DFT-LDA run on InGa₃As₄ (indium gallium arsenide) [R3m] finished: unit-cell volume (hexagonal axes) = 565.2 Å³, number of formula units Z = 3, volume per atom = 23.55 Å³